## YRh(BO3)2 [P-3]
r²SCAN results
cell volume V (Z = 1): 117.1 Å³

## orthorhombic SrCd₄Se₂S₃ [Immm, no. 71]
PBEsol results
cell volume V: 440.8 Å³
number of atoms in the cell: 20